DFT results

Pb2MgBr6 (C2/m) was studied in r2SCAN+rVV10, where its nearest neighbours (Mg–Br) equals 2.67 Å and its nearest neighbours (Pb–Br) equals 2.90 Å. Within r²SCAN, La6Ni2Ru (P21/c) is found to have a nearest neighbours (La–Ru) of 2.75 Å and a nearest neighbours (La–Ni) of 2.80 Å.